DFT results

Crystal & Symmetry & Method & States at the Fermi level [per eV per atom] \\
\hline
InAu11Ca & #12 & r²SCAN & 0.28 \\
In3Zn2Ba3 & #63 & r²SCAN & 0.54 \\
Ga2Ni13 & #2 & r²SCAN & 1.02 \\
Mg4Pd5Ag & P4/mmm & r²SCAN & 0.29 \\